Calculated properties

## TaVNi (Amm2)
r²SCAN results
imaginary dielectric function ε_2 (interband only) at 3 eV: 20
imaginary dielectric function ε_2 (interband only) at 5 eV: 13